Simulation summary

Pb3Pt2S4Se in Cm by DFT-PBEsol => conventional cell volume 451.1 Å³, number of atoms in the cell 20, volume per atom 22.56 Å³
Al2PAs in R-3m by DFT-r2SCAN => conventional cell volume (hexagonal axes) 410.7 Å³, number of formula units Z 6, volume per atom 17.11 Å³
tetragonal scheelite BiVO4 in I41/a by revPBE+D3 => conventional cell volume (24 atoms) 307.9 Å³
ReSSe in C2/m by optPBE-vdW => conventional cell volume (12 atoms) 233.3 Å³
TaAuAg in P4/nmm by DFT-r2SCAN => conventional cell volume 104.6 Å³, number of formula units Z 2
LaAl2In3Te6 in Cm by DFT-PBEsol => conventional cell volume 714.8 Å³, number of atoms in the cell 24
TiCo2PtSi5 in P3m1 by DFT-PBEsol => conventional cell volume 126.5 Å³, number of formula units Z 1
CsRbLa2O4 in P-6m2 by SevenNet-0 (machine-learned potential) => conventional cell volume (8 atoms) 166.1 Å³, volume per atom 20.77 Å³